strontianite (SrCO3) in Pnma by revTPSS → cell volume (20 atoms) 261.4 Å³
Cs2PdSe4 in C2/m by r2SCAN+rVV10 → unit cell volume 459.8 Å³, number of atoms in the cell 14
Cs₂AuCuSe₂ in C2/m by r²SCAN → unit cell volume (Z = 2) 460.2 Å³, volume per atom 38.35 Å³
Zr₂TiNbN₄ in I4/mmm by GGA-PBEsol → conventional cell volume (Z = 2) 174.5 Å³